Computed values

We ran G0W0 with the Bethe-Salpeter equation (from r²SCAN) on Lu$_3$AlO$_6$ (space group R$\bar{3}$) and found that its energy of the lowest-lying direct excitonic state at the G₀W₀+BSE level is 6.41 eV and its computed exciton binding energy included in the optical gap is 0.51 eV. We ran r2SCAN on the Mo/InAlP$_2$(001) contact and found that its interfacial energy γ is 0.68 J/m2. When Bi$_2$TeS (space group R3m) is calculated with LDA, the electronic density of states near the Fermi level (within about 0.2 eV) is 0.434 states/eV per atom and the mean Fermi velocity ⟨v$_F$⟩ is 7.174 10⁵ m/s. When a Li$_2$S(111)/CaS(100) heterostructure is calculated with r²SCAN+rVV10 with HSE06 band edges, the VBO (film relative to the substrate) is 0.0166 eV and the CBO (film relative to the substrate) is 0.946 eV. When Cs$_3$RbCu$_2$As$_2$ (space group Pm) is calculated with r²SCAN+rVV10, the E_above_hull is 4 meV per atom, the cohesive energy (E$_{coh}$) is 2.63 eV/atom and the mass density is 4.81 g/cc. We ran r²SCAN+U on MgZnCoF$_6$ (10$\bar{1}$2) (space group P$\bar{3}$1c) (outermost layer 2 F, subsurface 2 F and ZnCo) and found that its vertical relaxation of surface fluorine (negative towards the centre of the slab) is -0.06 angstrom. We ran r²SCAN+U on Rb$_3$Ni$_2$PaO$_6$ (space group C2/m) and found that its 300 K effective density of valence-band states N$_V$ is 1.4e+20 per cm³, its separation of the two highest valence bands in the VBM spin channel is 0.02 eV and its absolute energy difference between the majority- and minority-spin VBMs is 0.27 eV. When HfTi$_3$Zn$_8$ (space group P3m1) is calculated with r2SCAN, the Hf 5d orbital occupancy per atom is 3.7, the barycentre of the filled part of the Hf 5d band referenced to the Fermi energy is -2.00 eV, the Ti 3d orbital occupancy per atom is 3.1, the barycentre of the filled part of the Ti 3d band referenced to the Fermi energy is -1.29 eV, the Zn 3d orbital occupancy per atom is 9.9 and the barycentre of the filled part of the Zn 3d band referenced to the Fermi energy is -7.54 eV. When C$_{28}$H$_{34}$N$_4$O$_2$ (space group P$\bar{1}$) is calculated with r²SCAN+rVV10, the Bader partial charge averaged over C sites is 0.20 e, the Bader partial charge averaged over H sites is 0.06 e, the Bader partial charge averaged over O sites is -1.25 e and the Bader partial charge averaged over N sites is -1.26 e. We ran r2SCAN on HfGeTe (space group P4/nmm) and found that its shortest Ge–Ge bond length is 2.74 angstrom, its d$_{NN}$(Hf–Ge) is 2.85 angstrom and its d$_{NN}$(Hf–Te) is 2.96 angstrom. We ran r²SCAN+rVV10 on C$_{10}$H$_{26}$O$_6$P$_2$Sn (space group P$\bar{1}$) and found that its valence-band hole effective mass at an angle of 25° to the reciprocal axis a* is 2.0 m₀ and its effective mass of holes in a direction inclined at 5° to [110] is 8.3 m₀. When Ni3Pt (space group P4/mmm) is calculated with r2SCAN, the reflectivity (450 nm) is 67 %, the reflectivity (550 nm) is 68 %, the reflectivity (633 nm) is 72 % and the reflectivity (650 nm) is 73 %.